Q: What does r²SCAN give for Nb migration by the vacancy mechanism in TiSi2 (Fddd) (C54, on Ti's site, paired with a vacancy of Ti)?
A: The migration barrier in all three dimensions is 4.75 eV and the maximum E_saddle among steps that move the dopant is 4.75 eV.